DFT results

Task: estimate the r²SCAN+SOC result for L12 Ni₃In.
Answer: total magnetic moment 0.91 μB per formula unit

Task: estimate the r2SCAN meta-GGA result for Re₃TcC₂ [P6₃/mmc, #194].
Answer: total magnetic moment 0.00 μB per formula unit